At the GGA-PBEsol level, orthorhombic AuZr (Cmcm) shows a DOS near EF (about ±0.2 eV) of 1.072 states/eV per atom, a ⟨vF⟩ of 2.497 10⁵ m/s, a direction-averaged Drude plasma frequency of 3.521 eV and an orientation-averaged ρλ product of 12.34 10⁻¹⁶ Ω m².